Calculations on fcc Pm with GGA-PBE yield a unit cell volume (4 atoms) of 136.5 Å³.
Calculations on orthorhombic Ta2CuAl (Pmmm, no. 47) with r²SCAN yield a unit cell volume (Z = 1) of 62.81 Å³.
Calculations on RbAuBr3 (C2/m) with GGA-PBEsol yield a unit cell volume (Z = 4) of 647.2 Å³ and a volume per atom of 32.36 Å³.
Calculations on wurtzite GaP with GGA-PBEsol yield a unit cell volume (4 atoms) of 80.26 Å³.
With r²SCAN, we obtain for LuIrSi (Pnma) a unit cell volume of 204.0 Å³, a number of formula units Z of 4 and a volume per atom of 17.00 Å³.
With r²SCAN, we obtain for cubic Mg3In2Si3O12 (Ia-3d, no. 230) a unit cell volume of 1704 Å³ and a number of formula units Z of 8.
Calculations on rutile MoO2 with r²SCAN yield a unit cell volume (Z = 2) of 65.38 Å³ and a volume per atom of 10.90 Å³.
Calculations on Mn3W3Si2 (R32) with MS-PBEl yield a unit cell volume (hexagonal axes, 24 atoms) of 307.3 Å³.
Calculations on Hg15Cd16OsO16Se16 (P1) with r²SCAN yield a unit cell volume of 1373 Å³, a number of atoms in the cell of 64 and a volume per atom of 21.46 Å³.
With MS0, we obtain for orthorhombic Rb2Tl3AgO2S (Pmm2, no. 25) a unit cell volume (Z = 1) of 269.6 Å³.
With r²SCAN, we obtain for rhombohedral Ni2S3 (R-3c, no. 167) a unit cell volume (hexagonal axes) of 446.1 Å³ and a number of atoms in the cell of 30.
Calculations on trigonal NiAl2 (P-3m1, no. 164) with GGA-PBEsol yield a unit cell volume of 40.52 Å³, a number of formula units Z of 1 and a volume per atom of 13.51 Å³.